Simulation summary

| Crystal | Symmetry | Method | E_nonpolar − E_polar [meV per atom] |
|---|---|---|---|
| orthorhombic Ba2LaInSe5 | Cmc21 | r²SCAN+rVV10 | 140 |